formula  space group  functional  remark  result
cubic GaCo3  No. 225  DFT (r2SCAN)  doubtful  unit cell volume 182.6 Å³; number of formula units Z 4
triclinic C10H10ClNO3  No. 2  r2SCAN+rVV10  -  unit cell volume 479.5 Å³; number of formula units Z 2
rhombohedral NbNiBa2O6  No. 166  PBE+U  -  unit cell volume (hexagonal axes) 859.2 Å³; number of formula units Z 6
orthorhombic TiCoCe2S5  No. 36  DFT (r2SCAN)  -  unit cell volume 721.4 Å³; number of atoms in the cell 36
trigonal Pd2HfP2  No. 164  MS-B86bl  -  unit cell volume (Z = 1) 81.02 Å³; volume per atom 16.20 Å³
rhombohedral copper antimony ditelluride  No. 166  DFT (r2SCAN)  -  unit cell volume (hexagonal axes) 692.2 Å³; number of atoms in the cell 24
monoclinic Au2LiI3  No. 12  r2SCAN+rVV10  -  unit cell volume (24 atoms) 785.8 Å³
monoclinic CoFeO5As  No. 15  DFT (r2SCAN)  -  unit cell volume (32 atoms) 376.3 Å³